## monoclinic erbium oxyhydroxide
hybrid DFT (HSE06) results
remark: 4f levels left out
calculated bandgap energy: 5.72 eV

## spinel magnesium orthogermanate, Sb substitutional on Ge (Sb_Ge)
DD-RSH-CAM results
trap level Et − Ev (0/+): 5.48 eV
donor ionization energy (0/+): 1.73 eV
acceptor ionization energy (−/0): 6.18 eV
trap depth Ec − Et (−/0): 1.04 eV